Simulation summary

PBEsol+DMFT run on Ni12AlAgCu2 (space group P-1), -1.5% biaxial strain in the (010) plane finished: linear specific heat coefficient γ = 171.2 mJ/(mol K²)
PBEsol run on BaAl4 (space group I4/mmm) finished: lowest zone-center optical phonon frequency (negative if imaginary) = 79.19 1/cm, isobaric heat capacity Cp at T = 300 K = 117.60 J/(mol K), entropy at 298.15 K = 155.10 J/(mol K)
a learned potential, harmonic, at constant volume, on a structure that the potential relaxed and DFT didn't run on B2 Ba2 Mg1 O6 (space group R3̄m) finished: lattice specific heat Cv at 298 K (harmonic phonons, ML potential) = 187 J/(mol K)
PET-OMAD-S (machine-learned potential) run on C2 La1 Ni1 (space group Amm2) finished: lowest zone-center optical phonon frequency (negative if imaginary) = 154.5 1/cm, coefficient of linear expansion at 300 K averaged over the three principal axes = 8.710 ×10⁻⁶ K⁻¹, overall Grueneisen parameter (T = 300 K) = 1.544, isobaric heat capacity Cp at T = 300 K = 77.36 J/(mol K), entropy at 298.15 K = 86.64 J/(mol K)
r2SCAN, harmonic run on Mn5 N5 Ni1 (space group P4/nmm) finished: lattice vibrational entropy (r2SCAN, T = 298 K) = 214 J/(mol K), highest Γ-point phonon frequency without LO-TO splitting (r2SCAN) = 636 1/cm, most negative vibrational frequency with the r2SCAN meta-GGA (0 if all frequencies are real) = 0 1/cm, r2SCAN wavenumber of the lowest Γ-point optical phonon (negative when imaginary) = 54 1/cm, avg. phonon freq. (DFT, r2SCAN) = 322 1/cm, E_ZPE (r2SCAN) = 59.9 meV atom⁻¹
r2SCAN run on Ag1 Al4 Ba3 (space group Pmmn) finished: formation energy relative to the convex hull = 46 meV atom⁻¹, cohesive energy Ec = 3.17 eV/atom, total DOS at the Fermi energy = 0.35 per eV per atom, bare electronic specific heat coefficient γ = 6.56 mJ/(mol K²), density = 4.07 g cm⁻³
PET-OMAD-S (machine-learned potential) run on ScYN2 (space group P-3m1) finished: lowest zone-center optical phonon frequency (negative if imaginary) = 93.27 1/cm, coefficient of linear expansion at 300 K averaged over the three principal axes = 9.474 ×10⁻⁶ K⁻¹, overall Grueneisen parameter (T = 300 K) = 1.941, isobaric heat capacity Cp at T = 300 K = 81.64 J/(mol K), entropy at 298.15 K = 77.76 J/(mol K)
r2SCAN+rVV10 run on amorphous Si62Mg17Y11B10 oxynitride with 20% N (remark: a learned potential made the glass) finished: vibrational entropy (300 K) = 1.72 k_B per atom, zero-point vibrational energy = 99.1 meV atom⁻¹
r2SCAN run on Al3 Ba4 Ge1 (space group Pmm2) finished: formation energy relative to the convex hull = 79 meV atom⁻¹, cohesive energy Ec = 3.20 eV/atom, total DOS at the Fermi energy = 0.32 per eV per atom, bare electronic specific heat coefficient γ = 6.00 mJ/(mol K²), density = 3.95 g cm⁻³
r2SCAN run on Bi1 C1 Mg1 Y2 (space group P4/mmm) finished: formation energy relative to the convex hull = 42 meV atom⁻¹, cohesive energy Ec = 4.57 eV/atom, total DOS at the Fermi energy = 0.34 per eV per atom, bare electronic specific heat coefficient γ = 4.05 mJ/(mol K²), density = 6.42 g cm⁻³, DFT+SOC formation energy = -0.582 eV/atom
r2SCAN run on ScMnFe (space group Imma) finished: formation energy relative to the convex hull = 91 meV atom⁻¹, cohesive energy Ec = 4.03 eV/atom, total DOS at the Fermi energy = 1.05 per eV per atom, bare electronic specific heat coefficient γ = 7.41 mJ/(mol K²), density = 5.55 g cm⁻³
PBEsol+DMFT run on D019 Fe3Ga (space group P63/mmc), -0.8% biaxial strain in the (10-10) plane finished: linear specific heat coefficient γ = 86.32 mJ/(mol K²)
r2SCAN run on Ga2 Si1 Ta5 (space group I4/mcm) finished: formation energy relative to the convex hull = 33 meV atom⁻¹, cohesive energy Ec = 6.70 eV/atom, total DOS at the Fermi energy = 0.40 per eV per atom, bare electronic specific heat coefficient γ = 7.60 mJ/(mol K²), density = 13.62 g cm⁻³, DFT+SOC formation energy = -0.449 eV/atom
r2SCAN run on Ca1 N3 Ru1 (space group P2/m) finished: formation energy relative to the convex hull = 58 meV atom⁻¹, cohesive energy Ec = 4.91 eV/atom, total DOS at the Fermi energy = 0.39 per eV per atom, bare electronic specific heat coefficient γ = 4.60 mJ/(mol K²), density = 4.79 g cm⁻³
r2SCAN run on Ga1 In1 La2 Pd4 (space group P3̄m1) finished: formation energy relative to the convex hull = 29 meV atom⁻¹, cohesive energy Ec = 4.53 eV/atom, total DOS at the Fermi energy = 0.48 per eV per atom, bare electronic specific heat coefficient γ = 8.96 mJ/(mol K²), density = 8.63 g cm⁻³
r2SCAN run on TlCu6O8Cl (space group Fm-3m) finished: formation energy relative to the convex hull = 0.0 meV atom⁻¹, cohesive energy Ec = 3.88 eV/atom, total DOS at the Fermi energy = 0.15 per eV per atom, bare electronic specific heat coefficient γ = 5.6 mJ/(mol K²), density = 6.45 g cm⁻³, DFT+SOC formation energy = -0.787 eV/atom
r2SCAN+rVV10 run on Cl6 Pt1 Tl2 (space group Fm3̄m) finished: vibrational entropy S_vib at T = 50 K = 84.6 J/(mol K), vibrational entropy S_vib at T = 100 K = 171.9 J/(mol K), vibrational entropy S_vib at T = 200 K = 295.2 J/(mol K), vibrational entropy S_vib at T = 298 K = 376.2 J/(mol K), vibrational entropy S_vib at T = 600 K = 528.3 J/(mol K), vibrational entropy S_vib at T = 1000 K = 641.7 J/(mol K)
r2SCAN run on a-Co₅₈Si₁₈B₂₄ (remark: a learned potential made the glass) finished: vibrational entropy (300 K) = 2.62 k_B per atom, zero-point vibrational energy = 56.9 meV atom⁻¹
r2SCAN+rVV10 run on a-(HfO₂)₀.₈₀₉(La₂O₃)₀.₀₉₃(SiO₂)₀.₀₉₈ (remark: a learned potential made the glass) finished: vibrational entropy (300 K) = 2.49 k_B per atom, zero-point vibrational energy = 68.0 meV atom⁻¹
r2SCAN run on K2 O4 Sr1 Zn2 (space group C2/m) finished: vibrational entropy S_vib at T = 50 K = 22.5 J/(mol K), vibrational entropy S_vib at T = 100 K = 77.4 J/(mol K), vibrational entropy S_vib at T = 200 K = 176.4 J/(mol K), vibrational entropy S_vib at T = 298 K = 250.2 J/(mol K), vibrational entropy S_vib at T = 600 K = 395.1 J/(mol K), vibrational entropy S_vib at T = 1000 K = 507.6 J/(mol K)
r2SCAN run on Ag5 Sr5 Zn2 (space group C2/m) finished: formation energy relative to the convex hull = 47 meV atom⁻¹, cohesive energy Ec = 2.42 eV/atom, total DOS at the Fermi energy = 0.55 per eV per atom, bare electronic specific heat coefficient γ = 15.5 mJ/(mol K²), density = 5.33 g cm⁻³
r2SCAN+rVV10 run on Hg4 S1 Se2 Te1 (space group I4̄2m) finished: formation energy relative to the convex hull = 30 meV atom⁻¹, cohesive energy Ec = 1.94 eV/atom, total DOS at the Fermi energy = 0.006 per eV per atom, bare electronic specific heat coefficient γ = 0.112 mJ/(mol K²), density = 7.90 g cm⁻³, DFT+SOC formation energy = -0.211 eV/atom
r2SCAN run on Pd₂In (Pd → Au substitution at 2 of 16 Pd sites) finished: relative formation volume = -11.41 %, formation energy (E_form) = -0.5443 eV/atom, E_hull (compound itself excluded from the hull) = -0.0080 eV/atom
r2SCAN run on Eu2 Mg1 Nb1 O6 (space group P2₁/c) finished: formation energy relative to the convex hull = 0.0 meV atom⁻¹, cohesive energy Ec = 6.19 eV/atom, total DOS at the Fermi energy = 1.01 per eV per atom, bare electronic specific heat coefficient γ = 23.9 mJ/(mol K²), density = 6.96 g cm⁻³